{"formula": "trigonal MgZr2H6", "sg": "P-3m1", "xc": "r2SCAN", "cell volume (Z = 1) [Å³]": 81.18}
{"formula": "CaCdGe", "sg": "P4/nmm", "xc": "LDA", "cell volume [Å³]": 134.4, "number of formula units Z": 2}